First-principles data

| Compound | Symmetry | System | Method | Result |
|---|---|---|---|---|
| TaWMo2S8 | P3m1 | - | rVV10 | lowest optical phonon at the zone centre (negative if imaginary) 16.67 cm⁻¹ |
| F6MoNaRb2(111) slab | #225 | outermost layer half a layer of Na, subsurface RbF3 | r²SCAN+U | moment within spheres of topmost atoms (Mo) 1.68 μB |